{"formula": "nickel bismuthide", "sg": "Cmcm", "xc": "PBEsol", "formation energy from the elements [eV atom⁻¹]": 0.02, "experimental value": "NiBi (hexagonal, P63/mmc): formation enthalpy = -7.7 kJ/mol (298 K)"}
{"formula": "PdNb2Se3S3", "sg": "Cm", "xc": "r2SCAN-L", "remark": "doubtful: it includes the strain energy of another functional's geometry", "formation energy from the elements [eV atom⁻¹]": -0.86}
{"formula": "Ca4CdSn2", "sg": "R-3m", "xc": "r2SCAN+rVV10", "remark": "doubtful: it includes the strain energy of another functional's geometry", "formation energy from the elements [eV atom⁻¹]": -0.65}
{"formula": "InAl5PAs5", "sg": "Pmm2", "xc": "HSE06", "formation energy from the elements [eV atom⁻¹]": -0.59}
{"formula": "Sc4FePt", "sg": "C2/c", "xc": "r2SCAN", "formation energy from the elements [eV atom⁻¹]": -0.46}
{"formula": "La2Ag4GaAl3", "sg": "P-4m2", "xc": "r2SCAN", "formation energy from the elements [eV atom⁻¹]": -0.38}
{"formula": "calcium pyrotantalate", "sg": "P21", "xc": "r2SCAN", "formation energy from the elements [eV atom⁻¹]": -3.33}
{"formula": "Ni8AuCuSn2", "sg": "P3m1", "xc": "PBEsol", "formation energy from the elements [eV atom⁻¹]": -0.07}
{"formula": "osmium disilicide", "sg": "Cmce", "xc": "r2SCAN", "formation energy from the elements [eV atom⁻¹]": -0.48, "experimental value": "formation enthalpy = -114.7 kJ/mol, or -0.3963 eV/atom"}
{"formula": "Ca3Ge3Mo2O12", "sg": "Ia-3d", "xc": "r2SCAN+U", "formation energy from the elements [eV atom⁻¹]": -2.51}
{"formula": "LiCo2Ni8", "sg": "C2/m", "xc": "r2SCAN", "formation energy from the elements [eV atom⁻¹]": 0.02}
{"formula": "Ca2Pd6Te", "sg": "C2/m", "xc": "r2SCAN", "formation energy from the elements [eV atom⁻¹]": -0.60}
{"formula": "RhAg2F8", "sg": "C2/m", "xc": "r2SCAN-L", "remark": "doubtful: it includes the strain energy of another functional's geometry", "formation energy from the elements [eV atom⁻¹]": -1.42}
{"formula": "Y2CoSi2", "sg": "C2/m", "xc": "PBEsol", "formation energy from the elements [eV atom⁻¹]": -0.84}
{"formula": "NaAg2NiF6", "sg": "P21/c", "xc": "r2SCAN+U", "formation energy from the elements [eV atom⁻¹]": -1.92}
{"formula": "MgCdZnS3", "sg": "Cm", "xc": "HSE06", "formation energy from the elements [eV atom⁻¹]": -1.10}
{"formula": "Ti4WSiB2", "sg": "I4/mcm", "xc": "r2SCAN", "formation energy from the elements [eV atom⁻¹]": -0.72}
{"formula": "Pd4AuS", "sg": "C2/c", "xc": "r2SCAN", "formation energy from the elements [eV atom⁻¹]": -0.14}
{"formula": "Tl3Y2CrSe6", "sg": "C2/m", "xc": "r2SCAN+rVV10", "formation energy from the elements [eV atom⁻¹]": -1.27}
{"formula": "Rb2ThI5Cl", "sg": "I4mm", "xc": "r2SCAN+rVV10", "formation energy from the elements [eV atom⁻¹]": -1.70}
{"formula": "NaUF5·H2O", "sg": "P21/c", "xc": "r2SCAN+U", "formation energy from the elements [eV atom⁻¹]": -2.97}
{"formula": "Cd4SbAsI2", "sg": "I-4", "xc": "r2SCAN+SOC", "formation energy from the elements [eV atom⁻¹]": -0.41}
{"formula": "LuRuIrGa2", "sg": "I-4m2", "xc": "r2SCAN", "formation energy from the elements [eV atom⁻¹]": -0.59}
{"formula": "TaTiHf2Nb2Si4", "sg": "P2/m", "xc": "SCAN+rVV10", "formation energy from the elements [eV atom⁻¹]": -0.77}